Calculated properties

Within r2SCAN meta-GGA, BaSrCuO3 in Pmmm (1/1 SL) is found to have a mean nearest-neighbour (NN) distance of strontium for a coordination number of 7 of 2.673 Å.